hexagonal TaN (space group P6<sub>3</sub>mc) / GGA-PBEsol / unit cell volume 51.21 Å³ / number of formula units Z 2
Sc3TiNi2Pd2 (space group F222) / GGA-PBEsol / unit cell volume (Z = 4) 510.4 Å³ / volume per atom 15.95 Å³